{"formula": "AlInF4", "sg": "C2/c, monoclinic", "xc": "LDA", "unit-cell volume [Å³]": 302.8, "number of atoms in the cell": 24, "volume per atom [Å³]": 12.62}